cubic SrZrO₃(210) surface, terminated by a half-occupied layer of SrO over ZrO₂, from the bulk band edges; DFT (r2SCAN); E_vac − E_CBM 0.84 eV
Al₂BiSb(101) surface (I-42d), terminated by a half-occupied layer of Bi over Al, from the bulk band edges; hybrid DFT (HSE06); E_vac − E_CBM 3.37 eV
Ag₂ClBr(110) surface (I-42d), 6.4 Å thick layer; MS2; E_vac − E_CBM 4.28 eV
Zn4Se3S (P-43m), (100) surface, ending in half a plane of Zn over SeS, from the bulk band edges; hybrid DFT (HSE06); E_vac − E_CBM 3.42 eV
SrAl2O4 (P21), (001) surface, ending in O over Al, from the bulk band edges; hybrid DFT (HSE06); E_vac − E_CBM 2.59 eV
C₂₈H₂₄CoN₄O₁₀(101) surface (P-1), terminated by HO (out of CH₂O) over C (out of C₂ON), N (out of H₂ON), H (out of H₃O), C and CH₂, from the bulk band edges; hybrid DFT (HSE06); E_vac − E_CBM 3.20 eV
LuCoO₃ perovskite(100) surface (Pnma), 10.8 Å thick layer; hybrid DFT (HSE06); E_vac − E_CBM 4.10 eV
chalcopyrite ZnSnAs₂(101) surface (I-42d), terminated by a half-occupied layer of As over Zn, from the bulk band edges; r²SCAN+rVV10; E_vac − E_CBM 4.38 eV
Sr₃GaP₃(001) surface (Cmce), terminated by Sr over 2 Sr, from the bulk band edges; hybrid DFT (HSE06); E_vac − E_CBM 2.20 eV
Cs₂Al₂P₂S(010) surface (C2/m), 9.9 Å thick layer; DFT (PBEsol); E_vac − E_CBM 2.16 eV
Cs₃LaBr₆(100) surface (C2/c), terminated by 1.5 Cs (out of 2 Cs) over 2 Br, from the bulk band edges; r²SCAN+rVV10; E_vac − E_CBM 1.08 eV
HfS₃(170) surface (Cmcm), terminated by S over S, Hf, S, S, S, S, Hf, S and Hf, from the bulk band edges; r²SCAN+rVV10; E_vac − E_CBM 4.72 eV
α-FeP₄(010) surface, terminated by 2 P over Fe, 2 P, 2 P, Fe, 2 P, 2 P and Fe, from the bulk band edges; hybrid DFT (HSE06); E_vac − E_CBM 3.62 eV
RuIn₃(001) surface (P4₂/mnm), terminated by In over In, from the bulk band edges; DFT (r2SCAN); E_vac − E_CBM 3.50 eV
C₁₀H₈CoN₈O₂(100) surface (P-1), terminated by a half-occupied layer of O₂H₂ over a half-occupied layer of H, CNH₂ (out of C₂N₂H₂), a half-occupied layer of C, H, CN (out of C₂N₂H₂), a half-occupied layer of H, H, a half-occupied layer of O₂H₂ and N, from the bulk band edges; r²SCAN+rVV10; E_vac − E_CBM 3.85 eV
CaYCuSe2S (Cmcm), (011) surface, ending in Cu over Se, from the bulk band edges; hybrid DFT (HSE06); E_vac − E_CBM 4.22 eV